formula; symmetry; method; result
Tl4Ta2S11; P-1; HSE06+D3; "volume of the unit cell 832.7 Å³; number of atoms in the cell 34"
monoclinic NH₂Cl; P2₁; r2SCAN+D4; cell volume (8 atoms) 116.2 Å³
tetragonal Rh₄AuCd₃; P4/mmm; GGA-PBEsol; cell volume (8 atoms) 126.8 Å³
tetragonal Cu₃Fe₈GeO₁₆; P-4m2; r2SCAN+U; "volume of the unit cell 303.2 Å³; number of atoms in the cell 28"
orthorhombic Sr₂Ga₂Bi; Cmmm; HSE06 hybrid DFT; "cell volume V 296.5 Å³; number of atoms in the cell 10"
D024 HfPd₃; -; GGA-PBE; unit-cell volume (16 atoms) 258.9 Å³
monoclinic CaGa₄O₇; C2/c; GGA-PBEsol; "unit cell volume 650.5 Å³; number of formula units Z 4; volume per atom 13.55 Å³"
orthorhombic TiRuBi₂O₈; Amm2; GGA-PBEsol; "unit cell volume 310.6 Å³; number of atoms in the cell 24"
Cu9O2(SeO3)4Cl6; C2/m; r2SCAN meta-GGA; "unit cell volume (66 atoms) 1057 Å³; volume per atom 16.02 Å³"
tetragonal AlGaP₂; P-4m2; GGA-PBE; "unit-cell volume 83.55 Å³; number of formula units Z 1; volume per atom 20.89 Å³"
hexagonal LaIr₅; P6/mmm; GGA-PBE; "unit cell volume (Z = 1) 108.6 Å³; volume per atom 18.10 Å³"
Au4AgSn3; Pmm2; HSE06 hybrid DFT; "unit cell volume (8 atoms) 177.7 Å³; volume per atom 22.21 Å³"
hexagonal YFe₂; P6₃/mmc; r2SCAN meta-GGA; "unit cell volume 202.2 Å³; number of atoms in the cell 12"
tetragonal Fe₅Co₂Pt₂Mn; P4/mmm; PET-OMat-S (machine-learned potential); "unit cell volume 124.2 Å³; number of formula units Z 1; volume per atom 12.42 Å³"
Ruddlesden-Popper Ba₂SnO₄; -; MACE-MPA-0 (machine-learned potential); cell volume V (Z = 2) 238.2 Å³
rhombohedral Hf₆Zn₇; R-3m; HSE06 hybrid DFT; "unit-cell volume (hexagonal axes) 692.9 Å³; number of atoms in the cell 39; volume per atom 17.77 Å³"
orthorhombic Mn₃FeGe₂O₈; Imma; PBE+U; "conventional cell volume (Z = 4) 656.9 Å³; volume per atom 11.73 Å³"
monoclinic GePb₅C₅Sn; Cm; GGA-PBEsol; unit cell volume (Z = 2) 474.9 Å³
monoclinic Sr₃Au₂Sn₂; C2/m; GGA-PBEsol; "volume of the conventional unit cell 416.9 Å³; number of formula units Z 2"
hexagonal VPd₃; P6₃/mmc; GGA-PBEsol; "volume of the unit cell (Z = 2) 112.7 Å³; volume per atom 14.08 Å³"
trigonal AgIn₂AlTe₄; P3m1; r2SCAN meta-GGA; unit cell volume (Z = 1) 271.4 Å³
Nb3B4; Immm; r2SCAN+D3(BJ)-ATM; "volume of the unit cell (Z = 2) 145.4 Å³; volume per atom 10.38 Å³"
rhombohedral La₄Lu; R-3m; r2SCAN meta-GGA; "conventional cell volume (hexagonal axes) 543.8 Å³; number of formula units Z 3; volume per atom 36.25 Å³"
AlCr3O6; C2; r2SCAN+U; "unit cell volume 376.4 Å³; number of atoms in the cell 40; volume per atom 9.410 Å³"
triclinic NaPO₃; P-1; r2SCAN0; "unit cell volume 375.0 Å³; number of formula units Z 6"
VRh; Cmcm; MACE-MPA-0 (machine-learned potential); "cell volume V 219.8 Å³; number of formula units Z 8; volume per atom 13.74 Å³"
triclinic C₁₈H₂₆N₄NiO₄; P-1; r2SCAN+rVV10; cell volume V (Z = 1) 459.5 Å³
tetragonal SrNiCuGe₂; I-4m2; r2SCAN meta-GGA; "unit-cell volume 180.3 Å³; number of atoms in the cell 10"
tetragonal CaMg₂₈Cd₂ZnO₃₂; I4/mmm; r2SCANh; "cell volume V 1239 Å³; number of atoms in the cell 128; volume per atom 9.680 Å³"
orthorhombic PbFeO(BO₃); Pnma; r2SCAN+D4; "cell volume V 348.0 Å³; number of formula units Z 4; volume per atom 12.43 Å³"
half-Heusler YPdSb; F-43m; r2SCAN+rVV10; "unit-cell volume (Z = 4) 280.8 Å³; volume per atom 23.40 Å³"
Ni₂SiO₄ spinel; -; r2SCAN meta-GGA; "unit cell volume 519.7 Å³; number of formula units Z 8; volume per atom 9.280 Å³"